Computed values

r²SCAN+rVV10 with dielectric-dependent hybrid r²SCAN band edges predicts that I-42d CuAlTe2(110) on F-43m GaSb(110) (remark: this method missed its lab check) has a conduction band offset of CuAlTe2 with respect to GaSb of 1.01 eV. r²SCAN+rVV10 with dielectric-dependent hybrid r²SCAN band edges gives a cubic ZnS (110)/BeSe (110) heterostructure (remark: this method missed its lab check) a conduction band offset of ZnS with respect to BeSe of -0.50 eV. r²SCAN+rVV10 with HSE06 band edges predicts that a SnS (100)/Ga2AsP (100) [zincblende (110)] heterostructure has a conduction band offset of SnS with respect to Ga2AsP of -0.628 eV. HSE06 gives a CuGaTe2 (110)/GaSb (110) heterostructure (remark: this method missed its lab check) a conduction band offset of CuGaTe2 with respect to GaSb of 0.25 eV. r²SCAN+rVV10 predicts that F-43m AlSb(110) on F-43m ZnTe(110) (remark: this method missed its lab check) has a conduction band offset of AlSb with respect to ZnTe of 0.10 eV. r²SCAN+rVV10 with HSE06 band edges predicts that a MgO (100)/TiO2 (100) (P4_2/mnm) heterostructure (remark: this method missed its lab check) has a conduction band offset of MgO with respect to TiO2 of 2.77 eV. r²SCAN+rVV10 with HSE06 band edges predicts that a Si (100)/Cu2ZnGeTe4 (001) heterostructure has a conduction band offset of Si with respect to Cu2ZnGeTe4 of 0.49 eV. r²SCAN+rVV10 with HSE06 band edges gives a ZnO (11-20)/GaP (100) heterostructure (remark: this method missed its lab check) a conduction band offset of ZnO with respect to GaP of -1.15 eV. r²SCAN+rVV10 with HSE06 band edges predicts that a cubic ZnS (110)/CuAlS2 (110) heterostructure (remark: this method missed its lab check) has a conduction band offset of ZnS with respect to CuAlS2 of -0.38 eV.